Task: estimate the r2SCAN result for Ti$_{5}$Al$_{2}$ (C2/m).
Answer: bulk modulus 111 GPa

Task: estimate the r2SCAN result for KAsO2 (Pbcm).
Answer: bulk modulus 25 GPa

Task: estimate the r²SCAN+rVV10 result for BaCdGeSe$_{4}$ (Ama2).
Answer: bulk modulus 33 GPa

Task: estimate the r2SCAN result for PtZnSb (F$\bar{4}$3m).
Answer: bulk modulus 122 GPa

Q: What does PBEsol give for Ta$_{3}$Fe$_{3}$BiSb$_{2}$ (P3m1)?
A: The bulk modulus is 184 GPa.

Task: estimate the PET-OMat-S (machine-learned potential) result for Li$_{2}$HgBr$_{2}$I$_{2}$ (P1).
Answer: bulk modulus 11 GPa

Task: estimate the r²SCAN+rVV10 result for La$_{2}$AsS (P4/mmm).
Answer: bulk modulus 79 GPa

Q: What does r2SCAN give for VRu$_{2}$Ir (P1)?
A: The bulk modulus is 316 GPa.

Task: estimate the r2SCAN result for Ir$_{8}$Cu (I4/mmm).
Answer: bulk modulus 342 GPa

Q: What does PET-OMat-S (machine-learned potential) give for RuFeSi (Cmcm)?
A: The bulk modulus is 181 GPa.

Task: estimate the r2SCAN result for Sr$_{5}$Ni$_{2}$Pd$_{11}$ (R$\bar{3}$m).
Answer: bulk modulus 96 GPa

Q: What does PET-MAD-S 1.6 (machine-learned potential) give for Ba$_{2}$Mg$_{5}$Si$_{3}$ (P4mm)?
A: The bulk modulus is 41 GPa.